DFT results

δ′-SrSiO3 (P21/c, No. 14), Si vacancy (V_{Si}), crystallographic site 4e, x/a = 0.16, y/b = 0.09, z/c = 0.41 / r2SCAN with HSE06 band edges / number of unpaired electrons per defect of charge +2: 0.00 / number of unpaired electrons per defect of charge +1: 1 / number of unpaired electrons per defect of charge 0: 2 / number of unpaired electrons per defect of charge -1: 1 / number of unpaired electrons per defect of charge -2: 0.00 / number of unpaired electrons per defect of charge -3: 1
C10H14Cl2N4O7P2 (C2/c, No. 15), C vacancy (V_{C}), Wyckoff site 8f, x = 0.12, y = 0.17, z = 0.4 / r2SCAN+rVV10 with HSE06 band edges (remark: further charges may be stable) / number of unpaired electrons per defect of charge +2: 0.00 / number of unpaired electrons per defect of charge 0: 0.00 / number of unpaired electrons per defect of charge -1: 1
YSc3O6 (P21/m, No. 11), Y vacancy (V_{Y}) / r2SCAN with HSE06 band edges (remark: further charges may be stable) / number of unpaired electrons per defect of charge +1: 0.00 / number of unpaired electrons per defect of charge -1: 0.00 / number of unpaired electrons per defect of charge -2: 1 / number of unpaired electrons per defect of charge -3: 0.00
Ag2GaAlS4 (I-4, No. 82), S vacancy (V_{S}) / r2SCAN with HSE06 band edges / number of unpaired electrons per defect of charge +2: 0.00 / number of unpaired electrons per defect of charge 0: 0.00 / number of unpaired electrons per defect of charge -1: 1 / number of unpaired electrons per defect of charge -2: 0.00
beta-TeO3, native O interstitial (O_{i}) / r2SCAN with HSE06 band edges / number of unpaired electrons per defect of charge +1: 1 / number of unpaired electrons per defect of charge 0: 0.00
Sr2YAg5S6 (C2/m, No. 12), La-on-Sr substitution (La_{Sr}) / r2SCAN with HSE06 band edges (remark: further charges may be stable) / number of unpaired electrons per defect of charge +1: 0.00 / number of unpaired electrons per defect of charge 0: 1
Al4SnSe7 (Pc, No. 7), Se-on-Al antisite defect (Se_{Al}), 2a position with (x, y, z) = (0, 0.06, 0) / r2SCAN+rVV10 with HSE06 band edges / number of unpaired electrons per defect of charge +3: 0.00 / number of unpaired electrons per defect of charge +2: 1 / number of unpaired electrons per defect of charge +1: 0.00 / number of unpaired electrons per defect of charge 0: 1 / number of unpaired electrons per defect of charge -1: 0.00 / number of unpaired electrons per defect of charge -3: 0.00
β-Mg2P2O7 (C2/m, No. 12), Li-on-Mg substitution (Li_{Mg}) / r2SCAN with HSE06 band edges (remark: further charges may be stable) / number of unpaired electrons per defect of charge 0: 1 / number of unpaired electrons per defect of charge -1: 0.00